monoclinic C11H13N5NiOS4 (P2_1, monoclinic) was studied in r2SCAN+rVV10, where its valence-band separation Ev1 − Ev2 equals 0.00 eV.
orthorhombic Fe2Ba2N3 (Cmce, orthorhombic) was studied in r2SCAN, where its ωp equals 2.17 eV, its root-mean-square Fermi velocity equals 3.24 ×10⁵ m/s, its figure of merit ρ0λ equals 34.3 ×10⁻¹⁶ Ω m², its minimum plasma frequency equals 1.01 eV, its maximum plasma energy ħω_p equals 2.90 eV and its electrical resistivity times electron mean free path (ρ·λ) for transport along the best axis equals 19.8 ×10⁻¹⁶ Ω m².
Sn4O(PO4)2 (P21/c) was studied in r2SCAN, where its bulk modulus equals 19 GPa.
Within HSE06 + spin-orbit coupling, hole-type charge carriers in rhombohedral InScF6 (R-3, rhombohedral) (remark: The holes are so heavy that they may hop rather than move in bands, which the calculation assumes) is found to have a thermoelectric power at 900 K and a carrier density of 1e+18 cm⁻³ of 931 μV/K, a thermoelectric power at 900 K and a carrier density of 1e+19 cm⁻³ of 733 μV/K, a thermoelectric power at 900 K and a carrier density of 1e+20 cm⁻³ of 534 μV/K and a thermoelectric power at 900 K and a carrier density of 1e+21 cm⁻³ of 336 μV/K.
Within PBEsol, tetragonal WSi (P4/nmm, tetragonal) (compare: mixture) is found to have a V0 (PBEsol) of 13.90 Å^3/atom and a PBEsol formation enthalpy ΔHf at 0 K of -0.339 eV/atom.
Within r2SCAN+rVV10, Na4Pu3HfTe8 (R-3m) is found to have an ωp of 0.45 eV, a root-mean-square Fermi velocity of 0.67 ×10⁵ m/s, a figure of merit ρ0λ of 197 ×10⁻¹⁶ Ω m², a minimum plasma frequency of 0.20 eV, a maximum plasma energy ħω_p of 0.53 eV and an electrical resistivity times electron mean free path (ρ·λ) for transport along the best axis of 141 ×10⁻¹⁶ Ω m².
Within r2SCAN+rVV10, cuprite Cu2O(111) grown on cubic Si(111) is found to have a separation work of 2.60 J/m2, a minimum interfacial distance of 1.67 Å and an interface dipole potential of -0.0885 eV.
Within r2SCAN+rVV10, hexagonal AlV2As3 (P6_3/mcm, hexagonal) is found to have a largest atom-resolved magnetic moment of 1.85 Bohr magnetons, a saturation magnetisation μ_0M_s of 0.00 T, an absolute value of the spin polarization at EF of 0.00 % and an energy by which FM order is favored over the best competing order of -98 meV per magnetic atom.